Computed values

compound & space group & theory & remark & result \\
\hline
cubic Ti$_6$IrSb & #200 & DFT-r2SCAN & - & unit cell volume (8 atoms) 132.3 Å³ \\
monoclinic CuGaTeS & #9 & DFT-r2SCAN & - & cell volume V (16 atoms) 361.6 Å³ \\
tetragonal Hf$_2$FeSi & #119 & DFT-HSE06 & doubtful: the cells may be in different spin or electronic states, so their differences needn't come from the stated change & unit cell volume 265.4 Å³; number of formula units Z 4; volume per atom 16.59 Å³ \\
WNb3 & P4/mmm & DFT-r2SCAN & - & volume of the unit cell 69.55 Å³; number of atoms in the cell 4 \\
Sr2GeN2 & Cmce & r2SCAN+rVV10 & - & cell volume V 742.1 Å³; number of formula units Z 8 \\
tetragonal Pt$_4$Sn & #87 & DFT-r2SCAN & - & cell volume V 161.7 Å³; number of atoms in the cell 10; volume per atom 16.17 Å³ \\
In6B & Cm & DFT-r2SCAN & - & unit-cell volume (112 atoms) 2912 Å³ \\
rhombohedral MgPSe$_3$ & #148 & HSE06+D3 & - & volume of the unit cell (hexagonal axes, Z = 6) 726.1 Å³ \\
AlB2-type magnesium diboride & #191 & DFT-PBEsol & - & volume of the conventional unit cell (Z = 1) 28.42 Å³; volume per atom 9.474 Å³ \\
orthorhombic Nb$_8$Pd & #69 & DFT-r2SCAN & - & volume of the unit cell (36 atoms) 634.3 Å³ \\
orthorhombic Ti$_6$WAl$_5$ & #65 & SevenNet-0 (machine-learned potential) & - & unit cell volume (Z = 2) 390.1 Å³ \\
rhombohedral Pt$_3$NiAl$_4$ & #146 & EAM (force field) & - & cell volume (hexagonal axes, 24 atoms) 355.6 Å³; volume per atom 14.82 Å³ \\
CsZn4BiAs2 & P4/mmm & DFT-HSE06 & - & unit cell volume 207.3 Å³; number of atoms in the cell 8 \\
tetragonal RbAg$_3$O$_2$ & #119 & DFT-r2SCAN & - & cell volume (12 atoms) 272.9 Å³ \\
orthorhombic ordered Mg$_{0.25}$Zn$_{0.75}$S$_{0.5}$Se$_{0.5}$ & #35 & DFT-r2SCAN & - & unit cell volume (16 atoms) 349.0 Å³ \\
tetragonal BaZnIn$_6$ & #123 & DFT-r2SCAN & - & volume of the conventional unit cell 221.3 Å³; number of atoms in the cell 8 \\